{"formula": "Mn4Co8Si2AsP", "sg": "P4/mmm", "xc": "DFT-r2SCAN", "crystal density [g/cm3]": 7.99, "decomposition energy ΔEd (compound minus competing phases) [meV per atom]": 42, "cohesive energy per atom [eV/atom]": 4.53, "DOS at the Fermi level [per eV per atom]": 0.22}
{"formula": "amorphous silicon calcium oxynitride (Ca/(Si+Ca) = 0.07, N/(N+O) = 0.18)", "xc": "r2SCAN+rVV10", "remark": "a learned potential made the glass", "volumetric mass density [g/cm3]": 2.44}
{"formula": "Ti₃BO", "sg": "#166", "xc": "DFT-r2SCAN", "crystal density [g/cm3]": 4.84, "decomposition energy ΔEd (compound minus competing phases) [meV per atom]": 58, "cohesive energy per atom [eV/atom]": 6.11, "DOS at the Fermi level [per eV per atom]": 0.65}
{"formula": "ordered W₀.₅Mo₀.₅O₃", "sg": "#174", "xc": "r2SCAN+rVV10", "crystal density [g/cm3]": 5.20, "decomposition energy ΔEd (compound minus competing phases) [meV per atom]": 97, "cohesive energy per atom [eV/atom]": 6.05}
{"formula": "a-Ga₀.₃Si₀.₁₁Te₀.₅₉", "xc": "r2SCAN+rVV10", "remark": "a learned potential made the glass", "volumetric mass density [g/cm3]": 4.99}
{"formula": "SrAu₂InSn", "sg": "#44", "xc": "DFT-r2SCAN", "crystal density [g/cm3]": 9.491, "mean nearest-neighbour distance [Å]": 2.858, "lattice constant a [Å]": 4.419, "lattice constant b [Å]": 4.533, "c [Å]": 12.49, "mean bond length between the In site and its 5 nearest neighbours [Å]": 2.821}
{"formula": "In₂GaAl₂As₅", "sg": "#12", "xc": "DFT-r2SCAN", "crystal density [g/cm3]": 5.956, "mean nearest-neighbour distance [Å]": 2.661, "lattice constant a [Å]": 12.81, "lattice constant b [Å]": 3.861, "c [Å]": 9.497, "β (conventional cell) [deg]": 120.2}
{"formula": "Mg₅O₃", "sg": "#129", "xc": "DFT-r2SCAN", "crystal density [g/cm3]": 2.83, "decomposition energy ΔEd (compound minus competing phases) [meV per atom]": 30, "cohesive energy per atom [eV/atom]": 4.33, "DOS at the Fermi level [per eV per atom]": 0.10}
{"formula": "YSbO3", "sg": "R3m", "xc": "DFT-r2SCAN", "crystal density [g/cm3]": 4.849, "mean nearest-neighbour distance [Å]": 2.027, "lattice constant a [Å]": 6.221, "c [Å]": 7.928, "mean bond length between the Y site and its 6 nearest neighbours [Å]": 2.294}
{"formula": "ScRu3Al2", "sg": "P-3m1", "xc": "DFT-PBEsol", "crystal density [g/cm3]": 7.90, "decomposition energy ΔEd (compound minus competing phases) [meV per atom]": 4, "DOS at the Fermi level [per eV per atom]": 0.82}
{"formula": "InSb", "sg": "#166", "xc": "r2SCAN+rVV10", "crystal density [g/cm3]": 5.79, "decomposition energy ΔEd (compound minus competing phases) [meV per atom]": 109, "cohesive energy per atom [eV/atom]": 2.81, "DOS at the Fermi level [per eV per atom]": 0.39, "experiment": "InSb (F-43m): cohesive energy 542 kJ/mol (heats of formation); InSb (cubic -43m, F-43m): density 5770 kg/m³"}
{"formula": "SrZr₂O₅", "sg": "#70", "xc": "DFT-r2SCAN", "crystal density [g/cm3]": 5.22, "decomposition energy ΔEd (compound minus competing phases) [meV per atom]": 18, "cohesive energy per atom [eV/atom]": 7.06}